GGA-PBEsol gives PbCdIn₃Ca₃ (R3̄m) a unit cell volume (hexagonal axes, Z = 3) of 660.2 Å³ and a volume per atom of 27.51 Å³. GGA-PBEsol gives Sc5InGaN7 (R3m) a unit cell volume (hexagonal axes) of 465.9 Å³, a number of formula units Z of 3 and a volume per atom of 11.09 Å³. EAM (force field) gives PdPt2Ni (Pmmm) a volume of the conventional unit cell of 55.28 Å³ and a number of atoms in the cell of 4. HSE06 hybrid DFT predicts that ZrGe₂ (Fddd) has a unit-cell volume of 429.7 Å³, a number of formula units Z of 8 and a volume per atom of 17.90 Å³. PBE+D3 gives fcc Au a cell volume (4 atoms) of 68.79 Å³. GGA-PBEsol predicts that Ga₂Au (P4/mmm) has a conventional cell volume of 54.31 Å³ and a number of formula units Z of 1. vdW-DF3-opt1 predicts that SnGe₄Pb₇ (P3m1) has a cell volume (Z = 1) of 334.6 Å³ and a volume per atom of 27.88 Å³. r2SCAN+rVV10 gives Hg₄MgSeTe₄ (Imm2) a conventional cell volume of 660.9 Å³ and a number of atoms in the cell of 20. r2SCAN meta-GGA predicts that AgCdIrH6 (F-43m) has a volume of the unit cell (36 atoms) of 333.6 Å³. r2SCAN meta-GGA predicts that Au₁₄Ba₁₃Sb₁₄ (P3̄) has a unit cell volume (41 atoms) of 1310 Å³. r2SCAN meta-GGA predicts that IrYP (P2₁3) has a unit cell volume of 229.0 Å³ and a number of atoms in the cell of 12. r2SCAN meta-GGA gives Sn₂Au₃Y₂ (R3̄m) a unit cell volume (hexagonal axes, Z = 6) of 940.8 Å³. r2SCAN meta-GGA gives fluorite-type NiSi₂ a unit cell volume (Z = 4) of 157.2 Å³ and a volume per atom of 13.10 Å³. r2SCAN+rVV10 gives Sb₁₆Te₃ (R3̄m) a cell volume (hexagonal axes, 57 atoms) of 1786 Å³ and a volume per atom of 31.33 Å³. GGA-PBE predicts that BaHI (P4/nmm) has a cell volume V (6 atoms) of 181.4 Å³. HSE06 hybrid DFT gives Hf2V2W3 (R-3m) a volume of the conventional unit cell (hexagonal axes, 21 atoms) of 346.2 Å³. r2SCAN meta-GGA gives HgCuAuSiS₄ (I4̄) a conventional cell volume of 328.0 Å³, a number of atoms in the cell of 16 and a volume per atom of 20.50 Å³. r2SCAN+rVV10 predicts that Cs3Bi2Ta3O12 (C2/m) has a unit cell volume (Z = 2) of 790.0 Å³. r2SCAN meta-GGA predicts that SnCuPd (P4/nmm) has a unit cell volume of 100.5 Å³ and a number of atoms in the cell of 6. PBEsol+SOC predicts that Pb3Zn2S2Te3 (Imm2) has a conventional cell volume (Z = 2) of 654.7 Å³. GGA-PBEsol gives Ru₃La₈I₄ (R3̄m) a conventional cell volume (hexagonal axes) of 1431 Å³, a number of formula units Z of 3 and a volume per atom of 31.81 Å³. BLYP predicts that K₂SiH₆ (Fm3̄m) has a unit cell volume of 507.5 Å³ and a number of formula units Z of 4. r2SCAN meta-GGA gives AuTi₂N (P6₃/mmc) a cell volume V (8 atoms) of 106.6 Å³. GGA-PBE predicts that In₂HgSe₄ (I4̄) has a unit cell volume (Z = 2) of 426.7 Å³ and a volume per atom of 30.48 Å³.